Simulation summary

Within r2SCAN, Al10Ga3O17 (#8) is found to have a cell volume V (60 atoms) of 630.0 Å³ and a volume per atom of 10.50 Å³.
Heusler Co2MnSi was studied in PBEsol, where its unit cell volume equals 171.9 Å³ and its number of atoms in the cell equals 16.
LuAu2 (I4/mmm) was studied in MS2, where its unit cell volume (Z = 2) equals 115.9 Å³.
CuAg3Cd2Ge2S2Te6 (P1) was studied in MACE-MPA-0 (machine-learned potential), where its conventional cell volume (Z = 1) equals 477.4 Å³.
InZnHf (#194) was studied in MACE-MPA-0 (machine-learned potential), where its volume of the conventional unit cell equals 114.9 Å³, its number of atoms in the cell equals 6 and its volume per atom equals 19.14 Å³.
MgPtAs (F-43m) was studied in HSE06, where its unit cell volume equals 221.6 Å³ and its number of atoms in the cell equals 12.
Ba4PBiO (#107) was studied in r2SCAN, where its conventional cell volume (14 atoms) equals 492.8 Å³.
SnFe2BaO6 (#123) was studied in PBEsol, where its unit cell volume equals 112.2 Å³ and its number of formula units Z equals 1.
Within HSE06, CuCeOTe (#129) is found to have a unit cell volume of 161.3 Å³ and a number of formula units Z of 2.
Within SevenNet-0 (machine-learned potential), NiZrSi2 (#31) is found to have a cell volume V (Z = 2) of 115.4 Å³.
Within AM05, δ-Al3Ni2 is found to have a unit-cell volume (Z = 1) of 67.32 Å³.
CdGaPS (R3m) was studied in r2SCAN, where its volume of the unit cell (hexagonal axes) equals 269.8 Å³, its number of formula units Z equals 3 and its volume per atom equals 22.48 Å³.
NbTiGe4 (#22) was studied in PET-OMAD-S (machine-learned potential), where its cell volume V equals 376.6 Å³ and its number of formula units Z equals 4.
AlNiSrGe2 (#107) was studied in PBEsol, where its volume of the conventional unit cell equals 187.1 Å³, its number of atoms in the cell equals 10 and its volume per atom equals 18.71 Å³.
chalcopyrite CdSiP2 was studied in HSE06, where its volume of the conventional unit cell (Z = 4) equals 339.9 Å³.
Al3Ag4La2Si (#115) was studied in PET-OMat-S (machine-learned potential), where its unit cell volume equals 212.9 Å³ and its number of atoms in the cell equals 10.
Mg4PbTeS2Se2 (#8) was studied in PET-OMAD-S (machine-learned potential), where its unit cell volume (20 atoms) equals 441.6 Å³.
WMoNb2Ta8 (#139) was studied in SevenNet-0 (machine-learned potential), where its unit cell volume equals 427.9 Å³, its number of formula units Z equals 2 and its volume per atom equals 17.83 Å³.
Zr2SBr2 (#166) was studied in PBE, where its unit cell volume (hexagonal axes, Z = 3) equals 388.5 Å³.
Within r2SCAN, AgAu2In (Cmc21) is found to have a cell volume V (16 atoms) of 301.6 Å³ and a volume per atom of 18.85 Å³.
Within r2SCAN, SrZnSnP2O8 (#2) is found to have a conventional cell volume (Z = 2) of 373.1 Å³.
La12Y11GaO48 (#8) was studied in r2SCAN, where its unit cell volume equals 2028 Å³ and its number of atoms in the cell equals 144.
Within r2SCAN, Ga18Mg11S36 (#1) is found to have a conventional cell volume (65 atoms) of 1516 Å³.
Within r2SCAN, AlTlRh4Sc2 (#123) is found to have a unit cell volume of 126.3 Å³ and a number of atoms in the cell of 8.
MoNa2O4 (#227) was studied in r2SCAN, where its conventional cell volume (Z = 8) equals 745.4 Å³ and its volume per atom equals 13.31 Å³.
Within MACE-MPA-0+D3(BJ) (machine-learned potential), Pt3Mg2O8 (#166) is found to have a cell volume V (hexagonal axes) of 456.8 Å³, a number of formula units Z of 3 and a volume per atom of 11.71 Å³.
orthorhombic Ca2Si (#62) was studied in r2SCAN+rVV10, where its unit cell volume (Z = 4) equals 326.9 Å³.
AlCd3CuTe5 (#20) was studied in r2SCAN+rVV10, where its cell volume V equals 1255 Å³ and its number of atoms in the cell equals 40.
Within r2SCAN-L, NbTa3N4 (#187) is found to have a unit cell volume of 87.22 Å³ and a number of formula units Z of 1.
NaCsF2 (#123) was studied in PET-MAD-S 1.6 (machine-learned potential), where its volume of the unit cell equals 88.20 Å³ and its number of formula units Z equals 1.
Within r2SCAN, ordered CdS0.25Se0.75 (#121) is found to have a conventional cell volume of 447.0 Å³ and a number of atoms in the cell of 16.
CSi7 (#6) was studied in PET-OMat-S (machine-learned potential), where its cell volume V (8 atoms) equals 139.9 Å³.